Task: estimate the r2SCAN+U result for MnO₇TeV₂ (P1̄, No. 2) (absolute temperature 600 K).
Answer: ω at 50% κph accumulation 48 cm^-1 and ω at 90% κph accumulation 162 cm^-1